Calculated properties

formula & space group & functional & remark & total spin moment [μB per formula unit] \\
\hline
Fe5Mn24 & Fmm2 & r²SCAN & - & 0.00 \\
Ni21Ge2B6 & Fm-3m & r²SCAN & - & 1.32 \\
K3PbTi2C6N12 & R3 & r²SCAN & the magnetic order is undecided & 1.00 \\
scheelite-type RuKO4 & - & r²SCAN & other calculations of this phase find no net moment & 1.00 \\
Fe2Co5Ni5 & C2/m & r²SCAN & - & 18.4 \\
BiLiP4O12 & C2/c & HSE06 & - & 0.00 \\
AuFe4Zr5 & P4/mmm & r²SCAN & - & 0.00 \\
Ba2GeTe2Se2 & P21/m & r²SCAN+rVV10 & - & 0.00 \\
Ti2PaNa3Te6 & C2/m & r²SCAN+rVV10 & - & 4.00 \\
PuAsTe & P4/nmm & LDA & other calculations of this phase find no net moment & 4.73 \\
Sc5As4Te & Immm & r²SCAN & - & 0.00 \\
In2AlCo4Ge & Pmmm & r²SCAN+rVV10 & another spin order may be lower & 2.69 \\